Calculations on Zr4IrCu (space group I422) with DFT (r2SCAN) yield an Im ε_inter at ħω = 0.5 eV of 139, an Im ε_inter at ħω = 0.75 eV of 81, an Im ε_inter at ħω = 1 eV of 52, an Im ε_inter at ħω = 1.25 eV of 38, an Im ε_inter at ħω = 1.5 eV of 30 and an Im ε_inter at ħω = 2 eV of 20.
With DFT (r2SCAN), we obtain for La4AuZn3 (space group P4/mmm) an Im ε_inter at ħω = 3 eV of 7.0 and an Im ε_inter at ħω = 5 eV of 7.8.
With r²SCAN+rVV10, we obtain for Sn₃Sb₂Se₆ (space group P3̄) an Im ε_inter at ħω = 0.5 eV of 0.26, an Im ε_inter at ħω = 0.75 eV of 1.6, an Im ε_inter at ħω = 1 eV of 3.0, an Im ε_inter at ħω = 1.25 eV of 4.3, an Im ε_inter at ħω = 1.5 eV of 8.5 and an Im ε_inter at ħω = 2 eV of 14.
Calculations on BiRhBa (space group C2/m) with r²SCAN+rVV10 yield an Im ε_inter at ħω = 0.5 eV of 15, an Im ε_inter at ħω = 0.75 eV of 18, an Im ε_inter at ħω = 1 eV of 27, an Im ε_inter at ħω = 1.25 eV of 22, an Im ε_inter at ħω = 1.5 eV of 18 and an Im ε_inter at ħω = 2 eV of 13.